{"compound": "amorphous Al80Li20 oxide", "method": "r2SCAN+rVV10", "remark": "a learned potential made the glass", "dens. [g/cc]": 2.904, "modulus of elasticity [GPa]": 142, "mean cation coordination number": 4.35, "average distance between bonded atoms [Å]": 1.834, "energy of formation from the elements [eV per atom]": -3.10}
{"compound": "PtSi3As2", "space_group": "P1", "system": "S on As's site, site 1a at 0.94 0.56 0.59", "method": "r2SCAN with HSE06 band edges", "remark": "further charges may be stable", "charge-state transition level (+1/0) referenced to the VBM [eV]": 0.75, "charge-state transition level (+1/0) under the CBM [eV]": 0.01}